Computed values

When a sheet of NbF4 (space group I4/mmm) (3 layers) is calculated with optPBE-vdW, the E_vac − EF is 5.53 eV.
We ran r²SCAN on a (210)-oriented Zr2Sn surface (space group Pnma) (Sn termination above 2 Zr) and found that its E_vac − EF is 4.09 eV.
When a (110)-oriented VW3 surface (space group Fm-3m) (t_film = 8.8 Å) is calculated with DFT-LDA, the E_vac − EF is 4.63 eV.
We ran r²SCAN on a (11-20)-oriented Ti2PtNiAl2 surface (space group P-6m2) (t_film = 6.5 Å) and found that its E_vac − EF is 4.75 eV.
We ran r²SCAN on a (100)-oriented L12 YPt3 surface (space group Pm-3m) (YPt termination above 2 Pt) and found that its E_vac − EF is 3.90 eV.
When a (201)-oriented Cu3TeS2 surface (space group C2/m) is calculated with r²SCAN, the E_vac − EF is 5.64 eV.
When a (010)-oriented Mg4La2PtAg surface (space group Amm2) (t_film = 4.4 Å) is calculated with GGA-PBEsol, the E_vac − EF is 3.18 eV.
We ran GGA-PBEsol on a (001)-oriented LuSn2 surface (space group Cmcm) (t_film = 6.4 Å) and found that its E_vac − EF is 4.06 eV.
We ran r²SCAN on a (111)-oriented ZrNi4In surface (space group F-43m) (3 Ni termination above Zr) and found that its E_vac − EF is 4.82 eV.
When the (311) surface of Po (space group Pm-3m) (7.0 Å film) is calculated with GGA-PBEsol, the E_vac − EF is 4.61 eV.
We ran r²SCAN on the (111) surface of C15 LaMg2 (space group Fd-3m) (ending in 3 Mg over La) and found that its E_vac − EF is 3.78 eV.
We ran r²SCAN on a (001)-oriented SrRh2P2 surface (space group I4/mmm) and found that its E_vac − EF is 1.64 eV.